Crystal; Symmetry; Theory; Remark; Result
Ge3TiO8; C2/m; GGA-PBE; -; cell volume (24 atoms) 240.1 Å³
CuBr; Pa-3; GFN1-xTB (tight binding); -; cell volume (16 atoms) 357.0 Å³
MgRe4O8; R-3m, no. 166; SevenNet-l3i5 (machine-learned potential); doubtful: it relaxed to a cell whose proportions differ from the given one's by over 8%; "cell volume (hexagonal axes, 39 atoms) 423.0 Å³; volume per atom 10.85 Å³"
Pb5Se3Te2; C2/m, no. 12; GGA-PBEsol; -; "cell volume 606.5 Å³; number of formula units Z 2"
Ca2Co12P7; P-6, no. 174; r²SCAN; -; "cell volume 248.0 Å³; number of atoms in the cell 21"
Y2SiCl2; R-3m, no. 166; r2SCAN+rVV10; -; "cell volume (hexagonal axes, Z = 3) 392.1 Å³; volume per atom 26.14 Å³"
trigonal IrTe2; -; optB88-vdW; -; "cell volume (Z = 1) 79.04 Å³; volume per atom 26.35 Å³"
C2N2S2Se; Pnma, no. 62; HSE06+D3(BJ); -; cell volume (Z = 4) 536.1 Å³
Fe3Si; Pm-3n, no. 223; SevenNet-l3i5 (machine-learned potential); -; "cell volume 90.70 Å³; number of atoms in the cell 8"
LiZrIrPb; F-43m; WC; -; "cell volume 277.4 Å³; number of formula units Z 4; volume per atom 17.34 Å³"
CaCrF6; R-3; GGA-PBEsol; -; "cell volume (hexagonal axes) 364.6 Å³; number of atoms in the cell 24"
CdSO4; I-4, no. 82; GGA-PBEsol; -; cell volume (Z = 2) 212.6 Å³
rock-salt ScN; Fm-3m; DFT-LDA; -; "cell volume (Z = 4) 87.19 Å³; volume per atom 10.90 Å³"
VRh6In; P4/mmm, no. 123; r²SCAN; -; cell volume (Z = 1) 114.1 Å³
Ga3AlSb3As; Amm2, no. 38; GGA-PBE; -; "cell volume (16 atoms) 454.1 Å³; volume per atom 28.38 Å³"
In6AlN6Sb; R3m, no. 160; r²SCAN; -; "cell volume (hexagonal axes) 717.8 Å³; number of formula units Z 3; volume per atom 17.09 Å³"
SrB2S4; R-3, no. 148; HSE; -; cell volume (hexagonal axes, 63 atoms) 1443 Å³
Sc4PS3; Pm-3m, no. 221; GGA-PBEsol; -; cell volume (Z = 1) 138.2 Å³
hexagonal diamond Sn; -; GGA-PBEsol; -; cell volume (4 atoms) 139.3 Å³
Sc2Pd2CuAu; Amm2, no. 38; r2SCAN+SOC; -; cell volume (12 atoms) 200.9 Å³
BiMoO4; P-1, no. 2; r²SCAN; -; "cell volume 176.5 Å³; number of atoms in the cell 12; volume per atom 14.71 Å³"
HfZrO4; P21/c, no. 14; GGA-PBEsol; -; "cell volume 150.4 Å³; number of atoms in the cell 12; volume per atom 12.53 Å³"
AlSiP; R3m, no. 160; HSE; -; cell volume (hexagonal axes, Z = 6) 368.6 Å³
MoCoNi2Al2; I4/mmm, no. 139; r²SCAN; doubtful; "cell volume 291.5 Å³; number of atoms in the cell 24"